DFT results

r2SCAN run on triclinic NbSb3O8 [P-1] finished: unit-cell volume = 160.3 Å³, number of atoms in the cell = 12, volume per atom = 13.36 Å³
HSE06 run on monoclinic AlGa3Sb3As [Pm] finished: cell volume V = 219.5 Å³, number of atoms in the cell = 8, volume per atom = 27.44 Å³
PBE run on K2Li2GeSe4 [Fddd] finished: cell volume V = 1977 Å³, number of formula units Z = 8
r2SCAN run on KBa3Mn6Ga2As8 [P-3m1] finished: volume of the conventional unit cell (Z = 1) = 492.6 Å³, volume per atom = 24.63 Å³
SCC-DFTB (tight binding) run on hexagonal diamond Si [P63/mmc] finished: unit cell volume (4 atoms) = 81.48 Å³
PBEsol run on monoclinic Ba3Al2GeSi [C2/m] finished: cell volume = 860.8 Å³, number of atoms in the cell = 28
r2SCAN run on Y2NiSi3 [Fmmm] finished: cell volume = 886.1 Å³, number of formula units Z = 8
SCAN+rVV10 run on orthorhombic Na2ZnSiS2Se2 [Fmm2] finished: cell volume = 759.0 Å³, number of formula units Z = 4
LDA+U run on cubic Cs2CdNiF6 [Fm-3m] (remark: not the ground state) finished: unit-cell volume (Z = 4) = 595.3 Å³
PBEsol run on tetragonal Ti2Cu2Co2ZnAl [P-4m2] finished: conventional cell volume = 99.72 Å³, number of atoms in the cell = 8
PBE+D3(BJ) run on tetragonal ferrous sulfide [P4/nmm] finished: unit-cell volume (4 atoms) = 62.29 Å³, volume per atom = 15.57 Å³
r2SCAN run on monoclinic Pd2TeSeS2 [Pc] finished: volume of the conventional unit cell = 277.4 Å³, number of formula units Z = 2
LDA run on trigonal AgInBr4 [P3m1] finished: volume of the conventional unit cell = 152.3 Å³, number of formula units Z = 1
PBEsol run on tetragonal SnGe2SiO8 [P-4] finished: conventional cell volume = 202.9 Å³, number of formula units Z = 1
LDA run on InGaAs2 [Cmmm] finished: volume of the conventional unit cell = 423.9 Å³, number of formula units Z = 4
BEEF-vdW run on trigonal InGa2Al3Sb6 [P3m1] finished: unit cell volume (Z = 1) = 380.2 Å³
HSE06 run on MgGdPtGe2 [I-4m2] finished: unit cell volume = 188.5 Å³, number of formula units Z = 2, volume per atom = 18.85 Å³
MACE-MPA-0 (machine-learned potential) run on trigonal bismuth oxysulphide [P-3m1] finished: unit cell volume = 94.19 Å³, number of atoms in the cell = 5, volume per atom = 18.84 Å³
r2SCAN run on hexagonal CoPd5 [P-62m] finished: cell volume = 86.94 Å³, number of formula units Z = 1
r2SCAN+rVV10 run on monoclinic Ca2Cu2OI5 [C2/m] finished: cell volume = 1202 Å³, number of atoms in the cell = 40, volume per atom = 30.05 Å³
r2SCAN+rVV10 run on Cs2Mg4In2P3 [I4/mmm] finished: conventional cell volume (22 atoms) = 650.3 Å³, volume per atom = 29.56 Å³
PBE run on Mg2CdZnO4 [R3m] finished: unit cell volume (hexagonal axes, 24 atoms) = 257.6 Å³, volume per atom = 10.73 Å³
r2SCAN run on trigonal BaMn(SeO4)2 [P321] finished: volume of the conventional unit cell = 190.2 Å³, number of formula units Z = 1
r2SCAN run on orthorhombic CaBi2ZrS6 [Fdd2] finished: volume of the conventional unit cell = 2158 Å³, number of atoms in the cell = 80